Simulation summary

1. Nb3WCr8 [P3m1]: r2SCAN (remark: metallic, and in good metals electrons carry most of the heat) Pugh's ratio B/G 2.95, speed of longitudinal sound waves 5.72 km/s, transverse sound velocity 2.76 km/s, mean acoustic wave velocity 3.11 km/s, T$_{D}$ 387 K, minimum lattice thermal conductivity κ$_{min}$ 1.1 W m-1 K-1
2. neodymium cobalt antimonide (NdCoSb$_{2}$) [P4/nmm, no. 129]: r2SCAN formation energy -0.69 eV per atom
3. Ti$_{4}$C$_{2}$S [Cmcm, no. 63]: r2SCAN mean Bader atomic volume of titanium 9.8 Å³, mean Bader atomic volume of carbon 13.6 Å³, mean Bader atomic volume of sulfur 19.8 Å³
4. rubidium nickel manganese bromide (Rb$_{2}$NiMnBr$_{6}$) [Fm$\bar{3}$m, no. 225]: r²SCAN+U+rVV10 formation energy -1.36 eV per atom
5. film of thorium monotelluride (110) on potassium trisulfide (010): r²SCAN+rVV10 minimum interfacial distance 2.57 Å, interfacial dipole energy -1.03 eV
6. titanium aluminum silicide (Ti$_{2}$AlSi) [P4/mmm, no. 123]: N12 formation energy -0.65 eV per atom
7. Fe$_{2}$Pd$_{6}$Ag intermetallic, (001) surface slab, ≈8-Å-thick layer with the outermost Fe substituted by Co, indices in the ordered crystal's lattice basis: r2SCAN vacuum work function 4.61 eV
8. yttrium hafnium indium nitride (Y$_{2}$HfInN) [P4/mmm, no. 123]: r2SCAN Y 4d orbital occupancy per atom 2.0, occupied Y 4d band center relative to the Fermi level -2.30 eV, Hf 5d orbital occupancy per atom 2.7, occupied Hf 5d band center relative to the Fermi level -2.15 eV, In 5s orbital occupancy per atom 1.1, occupied In 5s band center relative to the Fermi level -6.11 eV
9. scandium platinum arsenide (ScPt$_{5}$As) [P4/mmm, no. 123]: HSE06 stiffness matrix element C33 320.5 GPa, stiffness matrix element C44 79.24 GPa, Poisson's ratio (Hill) 0.328, longitudinal sound velocity v$_{l}$ (polycrystalline) 4.471 km/s, S-wave velocity of the polycrystalline material 2.261 km/s, Debye temperature (elastic) 299.1 K
10. Ni$_{5}$SbTe$_{2}$ [I4/mmm, no. 139]: r²SCAN+rVV10 unscreened free-electron (Drude) plasma energy 3.81 eV, unscreened plasma energy (minimum over polarisation directions) 1.58 eV, lowest plasmon energy 17.07 eV, −Re(ε)/Im(ε) at a wavelength of 633 nm 0.51, solar energy absorption of an opaque layer 42 %, VLT (10 nm film) 36 %
11. Sb$_{4}$Se$_{3}$ [R$\bar{3}$m, no. 166], under uniaxial strain of -1% in the [1$\bar{1}$00] direction: r²SCAN+D3(BJ) (remark: without LO-TO splitting) highest-frequency Γ mode without LO–TO splitting 202 cm^-1
12. thallium calcium lanthanum bromide (TlCaLaBr$_{6}$) [P$\bar{3}$1c, no. 163]: r²SCAN+rVV10 Tl-site V$_{zz}$ 1.76 ×10²¹ V/m², Tl-site field-gradient asymmetry parameter 0.00, Ca-site V$_{zz}$ 0.00 ×10²¹ V/m², La-site V$_{zz}$ 1.55 ×10²¹ V/m², La-site field-gradient asymmetry parameter 0.00, size of the La NMR quadrupolar coupling C$_{Q}$ 7.71 MHz
13. tantalum platinum selenide (Ta$_{2}$Pt$_{3}$Se$_{8}$) [Pbam, no. 55], As$_{\mathrm{Se}}$ defect, 4g (0.03, 0.84, 0), in the defect's most favourable growth limit: r²SCAN with HSE06 band edges defect formation energy at the valence band maximum (q = +1) 1.02 eV, defect formation energy at the valence band maximum (q = 0) 1.25 eV, defect formation energy at the valence band maximum (q = -1) 1.84 eV
14. Bi$_{2}$O$_{2}$Se [I4/mmm, no. 139], biaxial ε$_{∥}$ = +1.5%, (110) plane: PBEsol (remark: without LO-TO splitting) highest-frequency Γ mode without LO–TO splitting 440 cm^-1
15. Ag2BeSiSe4 [I-4], Si vacancy: r²SCAN with HSE06 band edges (2+/+) level relative to the valence band maximum 0.53 eV, (2+/+) level's depth below the conduction band minimum 1.91 eV, (+/0) level relative to the valence band maximum 0.71 eV, (+/0) level's depth below the conduction band minimum 1.73 eV, (0/−) level relative to the valence band maximum 1.14 eV, (0/−) level's depth below the conduction band minimum 1.30 eV
16. In$_{x}$Al$_{1-x}$As (x = 0.0625)–In$_{x}$Al$_{1-x}$P (x = 0.5) heterointerface, (110) orientation, at the in-plane lattice constant of GaAs: HSE06 with spin–orbit coupling valence band offset of the first layer with respect to the second layer 0.279 eV, theoretical band gap of the first layer 1.897 eV, theoretical band gap of the second layer 2.168 eV